Computed values

- B10 Ca1 O19 Pu2 [C2]: r2SCAN+U theoretical smallest direct band-gap energy Eg,dir 1.86 eV, theoretical band gap including spin-orbit coupling 1.71 eV
- ZrVO4F [C2/m], electrons: HSE06+SOC Seebeck coefficient (1e+18 cm⁻³ doping, 900 K) -701 μV K⁻¹, Seebeck coefficient (1e+19 cm⁻³ doping, 900 K) -503 μV K⁻¹, Seebeck coefficient (1e+20 cm⁻³ doping, 900 K) -307 μV K⁻¹, Seebeck coefficient (1e+21 cm⁻³ doping, 900 K) -127 μV K⁻¹
- In4 Pt2 Zr5 [Cmmm]: r²SCAN shear modulus G 51 GPa, modulus of elasticity 132 GPa
- Ga1 Mg1 Ni1 [Imma]: r²SCAN bare intraband plasma frequency ħω_p 4.95 eV, lowest unscreened intraband plasma energy over electric-field directions 3.85 eV, lowest bulk plasmon energy 15.33 eV, localized surface plasmon resonance quality factor −ε1/ε2 at 633 nm 0.44, solar absorptance of an opaque sample 38 %, luminous transmittance of a 10 nm thick film 30 %
- Cd1 Mg3 Se4 [P-43m], temperature: 300 K: r2SCAN+rVV10 phonon frequency below which 50% of the heat is carried 39 1/cm, phonon frequency below which 90% of the heat is carried 96 1/cm
- Na3Sr2TcO6 [C2/m]: r²SCAN hole eff. mass (2° from c) 27 mₑ, effective hole mass parallel to b 48 mₑ
- PtCu2 [Cmcm]: PET-OMat-S (machine-learned potential) minimum optical phonon frequency ω_min at the Γ point (imaginary modes negative) 94.70 1/cm
- Ag1 Rh2 [P-3m1]: PET-OMat-S (machine-learned potential) formation enthalpy 0.16 eV per atom
- a-Ge–As–Te (18 at.% Ge, 30 at.% As and 52 at.% Te): r2SCAN+rVV10 (remark: a learned potential made the glass; this method failed its lab check; its conductivities tend to be low) Allen–Feldman thermal conductivity κAF at T = 600 K 0.129 W/mK
- Nb2 Ni3 Rh3 [Pmmm], neutral O in an interstitial position (O_i), 32-site supercell: HSE06 DOS within ~0.4 eV of EF 0.357 states/eV per atom
- Hf2 Mn1 N5 Ta1 [Cmc21]: r²SCAN ρ_calc 9.68 g/cm³, formation energy with respect to competing phases 63 meV per atom, cohesion energy 6.71 eV per atom
- Al1 Cl6 Ru1 [R-3m], +1% strain applied along the [0001] axis: rVV10 (remark: not the ground state; doubtful: the run may have ended in a false, metastable or unconverged electronic or spin state) frequency of the highest optical mode at Γ in the computed cell 396.1 1/cm
- Y6AlGaN2 [Fm-3m]: vdW-DF-cx cell volume per atom 21.2 Å³ per atom
- Li2NpSbTe4 [P2/m]: r2SCAN+rVV10 me* 0.31 mₑ
- Cu1 Pt1 Se4 [P2/m]: r²SCAN second-order elastic constant C46 -8.4 GPa
- Mg1 Y2 Zn2 [P4/mbm]: r²SCAN maximum ρλ over the transport axes 33.0 ×10⁻¹⁶ Ω m²